Simulation summary

Task: estimate the PBEsol+D3(BJ) result for KCl2 (I4/mmm, No. 139).
Answer: volume 28 Å³/atom

Q: What does r2SCAN, for the best-conducting or the mean polarisation give for SmAu2Si2 (I4/mmm) (wavelength: 450, thickness: 10) (remark: above a zero of ε1 at 1.65 eV that is too damped to count)?
A: The first plasmon energy Ep (best-conducting or mean polarisation) is 15.26 eV.

Task: estimate the r2SCAN meta-GGA result for BaCoAgP (P4/nmm).
Answer: resistivity–mean free path product along the worst axis 124 ×10⁻¹⁶ Ω m²

Task: estimate the r2SCAN meta-GGA result for Ti4Co5Ga (P4/mmm, No. 123).
Answer: relative change in magnetic moment per unit volumetric strain, (dM/M)/(dV/V) 2.11 and bulk modulus 164 GPa

Q: What does r2SCAN meta-GGA give for Gd3ScO (Pm-3m)?
A: The ħω_p is 2.43 eV, the RMS Fermi velocity is 2.31 ×10⁵ m/s and the λ × ρ0 is 21.1 ×10⁻¹⁶ Ω m².

Q: What does r2SCAN meta-GGA give for Mg2VIr3 (Cmmm, No. 65)?
A: The modulus of rigidity (G) is 105 GPa, the Young modulus is 266 GPa, the transverse contraction ratio is 0.27, the density is 13.1 g/cm3, the bulk modulus is 189 GPa and the universal anisotropy is 0.24.

Task: estimate the r2SCAN+rVV10 result for the WN(10-10)/NdSb(100) interface.
Answer: ideal work of separation 1.03 J/m², shortest nearest-neighbor distance across the interface 2.63 Å and work function difference (WN minus NdSb) 1.06 eV

Q: What does r2SCAN+U give for Ni2ZrSnO6 (R3, No. 146)?
A: The Ni-projected mean phonon frequency is 220 1/cm, the Zr-projected mean phonon frequency is 218 1/cm, the Sn-projected mean phonon frequency is 211 1/cm and the O-projected mean phonon frequency is 444 1/cm.

Q: What does r2SCAN meta-GGA give for a (101) slab of Ta5B2P (I4/mcm, No. 140) (top layer a half layer of Ta, then B)?
A: The electron work function is 4.1 eV.

Task: estimate the r2SCAN+rVV10 with HSE06 band edges result for Fm-3m ScSb(100) on C2/c Bi2Se3O10(110), fit 2 (remark: this method failed a lab check: a barrier's change between two metals on one substrate).
Answer: Schottky barrier height for electrons 0.683 eV and Schottky barrier height for holes 4.01 eV

Q: What does r2SCAN+rVV10 give for a (001) slab of C3H12Li2N6O7S (C2/c, No. 15) (top layer a half layer of H, then a half layer of H, HON, H, N, Li, H2O, C3O3N2S, H2O, Li, N, H, HON and 2 H, from the bulk band edges)?
A: The surface ionization energy is 6.3 eV.

Task: estimate the r2SCAN-L result for L12 TiPd3 (Pm-3m) (-2% biaxial strain in the (001) plane).
Answer: density of states N(E) averaged over approximately EF ± 0.2 eV 0.577 states/eV per atom, average electron speed at the Fermi level 2.108 10⁵ m/s, E(ε) − E(0) 10.54 meV atom⁻¹ and average in-plane stress (tensile positive) -5.795 GPa

Q: What does r2SCAN+rVV10 give for ZrSn2Br8 (C2/m)?
A: The Vzz at the Zr nucleus is -8.78 ×10²¹ V/m², the asymmetry parameter of the electric field gradient at Zr is 0.26, the absolute value of eQV_zz/h at the zirconium nucleus is 37.4 MHz, the highest-frequency Zr NQR line is 11.1 MHz, the Vzz at the Sn nucleus is -13.1 ×10²¹ V/m² and the asymmetry parameter of the electric field gradient at Sn is 0.88.

Task: estimate the r2SCAN+U result for Zn2NpO2(PO4)2 (C2/m, No. 12).
Answer: number of 3p electrons per phosphorus atom in filled states 1.0, normalized first moment of the occupied P 3p projected density of states about the VBM -5.18 eV, number of 2p electrons per oxygen atom in filled states 4.9 and normalized first moment of the occupied O 2p projected density of states about the VBM -2.98 eV

Task: estimate the HSE06 on a learned potential's paths result for Tl diffusing interstitially in Tl3TaS4 (I-43m, No. 217) (ion charge: 1, path: the easiest).
Answer: migration barrier Em 0.03 eV

Task: estimate the r2SCANh result for Sr2B2O5 (P21/c).
Answer: calculated Eg^dir 5.82 eV, density 3.76 g/cm3 and decomposition energy (negative if stable) 5 meV atom⁻¹

Q: What does r2SCAN+U and HSE06 give for GeV2O6 (P-1, No. 2)?
A: The static dielectric constant is 28.

Q: What does r2SCAN with the coupling to phonons give for Zr3BN (Cmcm, No. 63)?
A: The electronic heat capacity coefficient calculated with r2SCAN, after any correction for spin-orbit interaction is 9.09 mJ/(mol K²).

Task: estimate the r2SCAN meta-GGA result for Pt5ZnGe (P4/mmm, No. 123).
Answer: volume 16 Å³/atom

Task: estimate the r2SCAN meta-GGA result for CoRuIr4 (Cmc2_1, No. 36).
Answer: volume 14 Å³/atom

Task: estimate the r2SCAN meta-GGA result for Sr2Pd2Al (Fdd2, No. 43).
Answer: room-temperature resistivity 76 uOhm cm

Q: What does r2SCAN+U give for Sc2VO5 (Pna2_1, No. 33)?
A: The C44 is 88.2 GPa, the C55 is 110 GPa and the C66 is 78.9 GPa.

Q: What does r2SCAN meta-GGA give for Ca2Ag3Au2 (C2/m)?
A: The resistivity–mean free path product along the worst axis is 17.9 ×10⁻¹⁶ Ω m².

Q: What does r2SCAN+rVV10 give for Ag2Ge3Te4 (C2/m, No. 12)?
A: The bulk/shear modulus ratio is 1.57, the longitudinal sound velocity vL is 3.17 km/s, the shear wave velocity is 1.86 km/s, the mean sound velocity vm is 2.06 km/s, the θ_Debye is 206 K and the κ_min is 0.43 W/mK.